{"compound": "KBrCl₂", "space_group": "R-3m", "method": "vdW-DF2", "remark": "doubtful: it relaxed to a cell whose proportions differ from the given one's by over 8%", "volume of the conventional unit cell (hexagonal axes) [Å³]": 479.9, "number of atoms in the cell": 12}
{"compound": "CuNi₂O₄", "space_group": "I4₁/amd", "method": "r2SCAN meta-GGA", "volume of the conventional unit cell (Z = 4) [Å³]": 266.8, "volume per atom [Å³]": 9.530}
{"compound": "Na₆AsPS₈", "space_group": "Pm", "method": "N12", "volume of the conventional unit cell [Å³]": 415.1, "number of atoms in the cell": 16}
{"compound": "CuVF₄", "space_group": "Immm", "method": "r2SCAN+U", "volume of the conventional unit cell [Å³]": 142.3, "number of formula units Z": 2, "volume per atom [Å³]": 11.86}
{"compound": "URh₂Si₂", "space_group": "I4/mmm", "method": "GGA-PBEsol", "volume of the conventional unit cell (Z = 2) [Å³]": 157.0, "volume per atom [Å³]": 15.70}
{"compound": "CoAlO₂", "space_group": "R-3m", "method": "r2SCAN meta-GGA", "volume of the conventional unit cell (hexagonal axes, Z = 3) [Å³]": 118.1}
{"compound": "Rb₂AuCl", "space_group": "P4/mmm", "method": "r2SCAN meta-GGA", "volume of the conventional unit cell (Z = 1) [Å³]": 129.6}
{"compound": "Ni2InGa2", "space_group": "P-3m1", "method": "GGA-PBEsol", "volume of the conventional unit cell [Å³]": 74.84, "number of formula units Z": 1}
{"compound": "ScWN3", "space_group": "P21/m", "method": "HSE06 hybrid DFT", "volume of the conventional unit cell (10 atoms) [Å³]": 138.8}
{"compound": "Zr₁₅MnSi₁₆", "space_group": "C2", "method": "DFT-LDA", "volume of the conventional unit cell [Å³]": 1068, "number of formula units Z": 2}
{"compound": "NiAs-type NiBi", "space_group": "P6₃/mmc", "method": "DFT-LDA", "volume of the conventional unit cell (4 atoms) [Å³]": 73.73}
{"compound": "LiMgLaPd₂", "space_group": "F222", "method": "optB88-vdW", "volume of the conventional unit cell (Z = 4) [Å³]": 412.5, "volume per atom [Å³]": 20.62}
{"compound": "TiNbN", "space_group": "P4/nmm", "method": "PET-OMat-S (machine-learned potential)", "volume of the conventional unit cell [Å³]": 77.66, "number of atoms in the cell": 6, "volume per atom [Å³]": 12.94}
{"compound": "Ga5InN6", "space_group": "P2/m", "method": "r2SCAN meta-GGA", "volume of the conventional unit cell [Å³]": 119.9, "number of atoms in the cell": 12}
{"compound": "CaSn₂", "space_group": "Fd-3m", "method": "r2SCAN meta-GGA", "volume of the conventional unit cell [Å³]": 688.1, "number of atoms in the cell": 24}
{"compound": "BaSrCu₂Ge₆", "space_group": "Amm2", "method": "BEEF-vdW", "volume of the conventional unit cell [Å³]": 431.7, "number of formula units Z": 2, "volume per atom [Å³]": 21.58}
{"compound": "Pd₅Au₃", "space_group": "Cmmm", "method": "GGA-PBEsol", "volume of the conventional unit cell (16 atoms) [Å³]": 246.8}
{"compound": "InAgAs₂", "space_group": "P-1", "method": "PET-MAD-S 1.6 (machine-learned potential)", "remark": "doubtful: it relaxed to a cell whose proportions differ from the given one's by over 8%", "volume of the conventional unit cell [Å³]": 91.87, "number of formula units Z": 1}
{"compound": "K₁₄Cu₃₀Au₁₅", "space_group": "P4/mmm", "method": "GGA-PBEsol", "volume of the conventional unit cell [Å³]": 1139, "number of formula units Z": 1}
{"compound": "AlBNP", "space_group": "P3m1", "method": "r2SCAN meta-GGA", "volume of the conventional unit cell [Å³]": 45.80, "number of atoms in the cell": 4}
{"compound": "B2 PrHg", "method": "r2SCAN meta-GGA", "volume of the conventional unit cell [Å³]": 56.74, "number of atoms in the cell": 2}
{"compound": "Pt", "space_group": "Fm-3m", "method": "r2SCAN meta-GGA", "volume of the conventional unit cell (4 atoms) [Å³]": 61.62}
{"compound": "Pd₃Au₄Cu", "space_group": "C2/m", "method": "r2SCAN meta-GGA", "volume of the conventional unit cell [Å³]": 253.0, "number of atoms in the cell": 16, "volume per atom [Å³]": 15.81}
{"compound": "As₂O₃", "space_group": "P4₂/n", "method": "r2SCAN+rVV10", "volume of the conventional unit cell [Å³]": 341.2, "number of atoms in the cell": 20, "volume per atom [Å³]": 17.06}